{"formula": "Si: silicon with 2 B and 1 N added, and 2 Si removed, in charge state −1, structure de00b1", "xc": "PBEsol", "total energy change from the initial state [eV]": -0.45}